tetragonal LiCa2C3H [#127] by r²SCAN -> volumetric mass density 2.38 g/cm3, energy relative to competing phases -44 meV per atom, E_coh 4.80 eV per atom
AgScOBr [Pmmn] by r2SCAN+rVV10 -> volumetric mass density 4.90 g/cm3, energy relative to competing phases 209 meV per atom, E_coh 5.03 eV per atom, density of states at the Fermi level 0.07 per eV per atom
rhombohedral Ru3U2Si [#166] by PBE -> volumetric mass density 13.44 g/cm3, energy relative to competing phases -87 meV per atom, E_coh 6.75 eV per atom, density of states at the Fermi level 1.41 per eV per atom
rhombohedral Fe3MnCe2 [#166] by r²SCAN -> volumetric mass density 8.24 g/cm3, energy relative to competing phases 48 meV per atom, E_coh 4.15 eV per atom, density of states at the Fermi level 1.35 per eV per atom
tetragonal FeSO4 [#141] by r²SCAN -> volumetric mass density 3.91 g/cm3, E_coh 4.55 eV per atom; vs experiment: FeSO4 (α, CrVO4 type, Cmcm): density = 3.65 g/cm³ (powder, X-ray density)
NH4In2I3 [Amm2] by rev-vdW-DF2 -> volumetric mass density 4.19 g/cm3, energy relative to competing phases 30 meV per atom
monoclinic Cu2Ca3NaO6 [#8] by r2SCAN+rVV10 -> volumetric mass density 4.20 g/cm3, energy relative to competing phases 4 meV per atom, E_coh 4.94 eV per atom, density of states at the Fermi level 0.09 per eV per atom
cubic CdNi4Ce [#216] by r²SCAN -> volumetric mass density 9.41 g/cm3, energy relative to competing phases -19 meV per atom, E_coh 4.25 eV per atom, density of states at the Fermi level 0.36 per eV per atom
LuHfTaO6 [Pca21] by r²SCAN -> volumetric mass density 9.89 g/cm3, E_coh 7.54 eV per atom
rhombohedral InScSb2O6 [#146] by r2SCAN+rVV10 -> volumetric mass density 5.07 g/cm3, energy relative to competing phases 61 meV per atom, E_coh 5.08 eV per atom
KClO3 phase II [R3m] by r²SCAN -> volumetric mass density 2.51 g/cm3, energy relative to competing phases 111 meV per atom, E_coh 2.93 eV per atom; vs experiment: KClO3 (monoclinic, P21/m): density = 2.32 g/cm³ (specific gravity)
tetragonal SnSrTe2 [#123] by PBEsol -> volumetric mass density 5.649 g/cm3, mean nearest-neighbour (NN) spacing 3.230 Å, average bond length from Sn to its 6 closest atoms 3.237 Å, average bond length from Sr to its 6 closest atoms 3.237 Å
ferroelectric KDP (KH2PO4) by r2SCAN+rVV10 -> volumetric mass density 2.40 g/cm3, energy relative to competing phases -25 meV per atom, E_coh 4.57 eV per atom; vs experiment: KH2PO4 (I-42d): density = 2.34 g/cm³ (single crystal)
trigonal Re2V [#164], non-spin-polarized by r²SCAN -> volumetric mass density 16.53 g/cm3, E_coh 6.82 eV per atom, density of states at the Fermi level 0.859 per eV per atom
trigonal CuScAsI [#164] by r²SCAN -> volumetric mass density 5.41 g/cm3, energy relative to competing phases 3 meV per atom, E_coh 4.02 eV per atom
tetragonal PtK2I5 [#83] by r2SCAN+rVV10 -> volumetric mass density 4.58 g/cm3, energy relative to competing phases 55 meV per atom, E_coh 2.80 eV per atom